We ran DFT (PBEsol) on Cd1 O2 Zn1 [#160] and found that its volume of the conventional unit cell (hexagonal axes) is 165.3 Å³ and its number of formula units Z is 3. When Ba1 K1 P1 [#216] is calculated with DFT (PBEsol), the cell volume (12 atoms) is 427.6 Å³. When C4 Hf3 Nb1 [#65] is calculated with DFT-LDA, the cell volume (16 atoms) is 186.8 Å³. We ran r2SCAN+D3(BJ) on Al2Sn2Si2O11 [P-1] and found that its cell volume (Z = 1) is 236.9 Å³. When Ni1 O6 Ru1 Sr2 [#225] is calculated with r2SCAN+U, the cell volume V is 481.2 Å³ and the number of formula units Z is 4. When Pd3Ni5 [Cmmm] is calculated with EAM (force field), the volume of the unit cell (16 atoms) is 201.6 Å³ and the volume per atom is 12.60 Å³. We ran DFT (PBEsol) on Hf1 O2 [#61] and found that its volume of the unit cell is 311.1 Å³ and its number of formula units Z is 8. When B8 Mg1 Ta3 [#191] is calculated with BLYP, the cell volume V is 115.4 Å³ and the number of formula units Z is 1. We ran hybrid DFT (HSE06) on F4 Li1 Mn1 [#14] and found that its conventional cell volume (12 atoms) is 133.5 Å³. When Cl1 Ga1 Mg1 S3 Zn1 [#7] is calculated with hybrid DFT (HSE06), the volume of the unit cell (Z = 4) is 620.5 Å³ and the volume per atom is 22.16 Å³. When Mg2ZnO3 [P4/nmm] is calculated with DFT (r2SCAN), the unit cell volume is 113.2 Å³ and the number of formula units Z is 2. When Ag5In3Sb4 [Pmm2] is calculated with DFT (PBEsol), the unit-cell volume (12 atoms) is 272.7 Å³. We ran GFN1-xTB (tight binding) on S7 Se1 Ta1 W3 [#156] and found that its volume of the conventional unit cell is 205.4 Å³ and its number of atoms in the cell is 12. When LaTiTaO6 [Pna21] is calculated with DFT (r2SCAN), the cell volume (Z = 4) is 452.5 Å³. When Ga4 Sb2 Se1 Sn1 [#121] is calculated with r2SCAN+rVV10, the cell volume V is 439.5 Å³ and the number of formula units Z is 2. When As3 B4 In1 P1 Sb1 [#1] is calculated with DFT (PBEsol), the cell volume V is 160.7 Å³ and the number of atoms in the cell is 10. We ran PET-OMAD-S (machine-learned potential) on B4 In1 N5 [#44] and found that its cell volume V is 146.1 Å³, its number of formula units Z is 2 and its volume per atom is 7.307 Å³. When Cu1 Pr2 Tl1 [#225] is calculated with DFT (r2SCAN), the unit-cell volume (Z = 4) is 436.3 Å³. When Co1 Si1 V1 [#186] is calculated with DFT (PBEsol), the unit cell volume (6 atoms) is 71.59 Å³. We ran CHGNet 0.3.0 (machine-learned potential) on Co1 Ni3 Si8 [#12] and found that its unit-cell volume is 314.4 Å³ and its number of atoms in the cell is 24. When NaCl-type SnSe is calculated with DFT-LDA, the cell volume (Z = 4) is 210.0 Å³ and the volume per atom is 26.25 Å³. We ran PET-MAD-S 1.6 (machine-learned potential) on As1 Ga2 N1 [#160] and found that its cell volume (hexagonal axes) is 200.5 Å³ and its number of atoms in the cell is 12. When zincblende InN is calculated with GFN1-xTB (tight binding), the volume of the unit cell (8 atoms) is 139.3 Å³. When MoCu [Pmma] is calculated with DFT (r2SCAN), the volume of the unit cell (4 atoms) is 54.63 Å³.